Simulation summary

crystal; space group; case; method; remark; result
GdMgB5O10; #14; -; r²SCAN; -; net spin moment 0.00 Bohr magnetons per atom
CrB-type TaB; -; -; BEEF-vdW; -; "electronic density of states near the Fermi level (within about 0.2 eV) 0.217 states/eV per atom; average electron speed at the Fermi level 6.385 10⁵ m/s; Drude plasma energy ħω_p averaged over directions 4.998 eV; ρ × λ (directional average) 14.31 10⁻¹⁶ Ω m²"
C12H12Cl4N2Pt; P-1; -; r²SCAN+rVV10; -; atomisation energy per atom including spin-orbit effects 4.74 eV per atom
BaMg4Cu; Pmma; -; r²SCAN; -; "free-carrier plasma energy without interband screening 3.91 eV; minimum unscreened ħω_p over polarizations 2.46 eV; ħω of the lowest plasmon 9.43 eV; plasmonic FOM (−Re ε/Im ε) at 633 nm 0.75; solar absorptivity of the opaque material 29 %; visible transmittance T_vis at a film thickness of 10 nm 28 %"
trigonal Ta2C (0001) on a hexagonal WS2 (0001) substrate; -; -; r²SCAN+rVV10; -; "shortest interfacial contact distance 2.51 Å; interface dipole potential 0.353 eV"
SrCaAgGe; #216; -; r²SCAN; -; "σ_abs/V for a small spherical nanoparticle in water at λ = 400–700 nm 19 μm²/μm³; σ_abs/V for a small spherical nanoparticle in water at λ = 700–1350 nm 7.6 μm²/μm³"
Li2EuSiSe4; #121; -; r²SCAN shifted to the HSE06 gap; -; "computed blueshift of the absorption onset from the bandgap 0.43 eV; absorption threshold for vertical transitions at α = 10 μm⁻¹ 3.44 eV; direct-transition absorption coefficient α(589 nm) 0.00 per μm; η_max of an ideal 0.5 μm thick solar cell (direct transitions only) 7.3 %"
C18H18ClNO; #2; -; r²SCAN+rVV10; -; electron band mass 5.30 m_0
BaCaB4C4; P4/mbm; -; r²SCAN; -; computed bandgap energy 0.00 eV
amorphous Ge37Te50Se13; -; -; r²SCAN+rVV10; a learned potential made the glass; "ion-clamped dielectric constant 15.3; εs 26.7"
tetragonal NbAs (001) on a fcc Cu (110) substrate, lattice match 3; -; -; r²SCAN+rVV10; -; shortest interfacial contact distance 2.51 Å
Ge2ON2; #36; hole carriers; r²SCAN+SOC; -; "S at carrier concentration 1e+18 cm⁻³ and T = 300 K 649 μV/K; S at carrier concentration 1e+19 cm⁻³ and T = 300 K 451 μV/K; S at carrier concentration 1e+20 cm⁻³ and T = 300 K 263 μV/K; S at carrier concentration 1e+21 cm⁻³ and T = 300 K 118 μV/K"
Rh2Ge on top of Ge (001); -; -; r²SCAN; -; specific interface energy γi 0.471 J m-2
Ta3W2Rh; #123; -; r²SCAN; -; "Drude plasma frequency 4.46 eV; rms Fermi velocity ⟨v_F²⟩^(1/2) 4.10 ×10⁵ m/s; interconnect figure of merit ρλ 11.6 ×10⁻¹⁶ Ω m²; lowest plasma frequency ωp 3.72 eV; Drude plasma energy (maximum over directions) 4.79 eV; figure of merit ρλ along the optimal transport axis 10.2 ×10⁻¹⁶ Ω m²"
Mg2AgSn2; Cmmm; -; r²SCAN; -; "interband imaginary permittivity ε″ at 0.5 eV 129; interband imaginary permittivity ε″ at 0.75 eV 106; interband imaginary permittivity ε″ at 1 eV 66; interband imaginary permittivity ε″ at 1.25 eV 37; interband imaginary permittivity ε″ at 1.5 eV 23; interband imaginary permittivity ε″ at 2 eV 8.6"
RbKSeS; P3m1; -; r²SCAN+rVV10; -; "ab-plane effective electron mass 1.3 m_0; effective mass of electrons along the crystallographic c axis 0.17 m_0"
Y4CuAl3; #123; -; r²SCAN; -; "optical reflectivity R at 450 nm 56 %; optical reflectivity R at 550 nm 56 %; optical reflectivity R at 633 nm 54 %; optical reflectivity R at 650 nm 54 %"
SnSi3Te8; C2; -; GGA-PBEsol; -; heat of formation -0.01 eV per atom
Ca2SnO4; #74; Ca-on-Sn antisite, in the growth limit that most favours this defect; r²SCAN with HSE06 band edges; further charges may be stable; "defect formation energy of the -1 charge state for EF at the valence band edge 3.84 eV; defect formation energy of the -2 charge state for EF at the valence band edge 5.58 eV"
C16H15NO5; #4; -; r²SCAN+rVV10; -; "m*_DOS (electrons) 8.7 m_0; Nc at 300 K 6.4e+20 per cm³; E_CB2 − E_CB1 0.00 eV; hole effective mass 7.0 m_0; hole DOS effective mass 5.6 m_0; valence-band effective DOS at 300 K 3.3e+20 per cm³"
Al3O3N; #166; Al-on-N antisite; r²SCAN with HSE06 band edges; -; "charge-state transition level (+4/+2) referenced to the VBM 3.38 eV; charge-state transition level (+4/+2) under the CBM 2.47 eV; charge-state transition level (+2/+1) referenced to the VBM 4.16 eV; charge-state transition level (+2/+1) under the CBM 1.69 eV; charge-state transition level (+1/0) referenced to the VBM 4.59 eV; charge-state transition level (+1/0) under the CBM 1.26 eV"
SnAsTe3; #11; -; r²SCAN+rVV10; metallic, and in good metals electrons carry most of the heat; "B/G 2.51; longitudinal sound velocity vL 2.71 km/s; transverse sound velocity 1.38 km/s; Debye-averaged speed of sound 1.55 km/s; Debye temperature TD 146 K; glass limit of κ_lat 0.31 W m-1 K-1"
YTaGa; #129; -; r²SCAN; -; "L* 76; CIE 1976 a* coordinate 2; CIE 1976 b* coordinate 6; C* 6"
NaLiPdF6; P42nm; -; r²SCAN; -; "m*_DOS (electrons) 12 m_0; Nc at 300 K 1e+21 per cm³; E_CB2 − E_CB1 0.00 eV; hole effective mass 7.8 m_0; hole DOS effective mass 11 m_0; valence-band effective DOS at 300 K 9.4e+20 per cm³"
LaCoZn2Ga; P4/mmm; -; r²SCAN; -; "3d orbital population per Zn atom (occupied states) 9.9; DOS-weighted average of E − EF over occupied Zn 3d states -7.13 eV; 4s orbital population per Ga atom (occupied states) 1.3; DOS-weighted average of E − EF over occupied Ga 4s states -6.32 eV; 4p orbital population per Ga atom (occupied states) 2.5; DOS-weighted average of E − EF over occupied Ga 4p states -2.57 eV"
CsUOBr4; C2/m; -; r²SCAN+rVV10; -; heat of formation -2.10 eV per atom
bixbyite In2O3; -; Al–Al complex (Al_{In}–Al_{In}); PBE0; -; binding energy Eb for Al_{In}⁰ + Al_{In}⁰ → (Al_{In}–Al_{In})⁰ (positive means attraction) -0.26 eV
α-NiMoO4; C2/m; -; PBEsol+DMFT; -; "max. long-lived d moment (PM state) 1.843 Bohr magnetons; highest instantaneous on-site magnetic moment of the d electrons 1.894 Bohr magnetons"
MnONH; R3m; -; r²SCAN+rVV10; -; net spin moment 0.00 Bohr magnetons per atom
amorphous Ca70Mg30; -; -; r²SCAN; a learned potential made the glass; "phonon heat capacity Cv(500 K) in the harmonic approximation 0.697 kJ/(kg K); phonon heat capacity Cv(600 K) in the harmonic approximation 0.699 kJ/(kg K)"
Ca4SiP; #141; -; r²SCAN; -; (ρλ)_max (worst transport axis) 41.6 ×10⁻¹⁶ Ω m²
CaCrO4; I41/amd; at 10 GPa; GGA-PBEsol; -; "c11 241.0 GPa; c12 62.19 GPa; c13 78.39 GPa; c33 258.9 GPa; c44 35.09 GPa"